Calculated properties

When monoclinic TiTl₂Sb₂Se₆ [No. 12] is calculated with r2SCAN+rVV10, the CBM effective mass is 3.10 m₀.
When tetragonal CrBaO₄ [No. 88] (under 5 GPa pressure) is calculated with DFT (PBEsol), the CBM effective mass is 3.35 m₀.
We ran DFT (PBEsol) on monoclinic Cu₄NaRbCl₄I₂ [No. 6] and found that its CBM effective mass is 0.35 m₀.
We ran r2SCAN meta-GGA on tetragonal Ag₃Cl₂F [No. 139] and found that its CBM effective mass is 0.35 m₀.